Simulation summary

| Crystal | Space group | Theory | Unit cell volume [Å³] | Number of formula units Z | Volume per atom [Å³] |
|---|---|---|---|---|---|
| Mg₃N₃P | P6₃/mmc, No. 194 | PBEsol+D3(BJ) | 177.2 | 2 | 12.66 |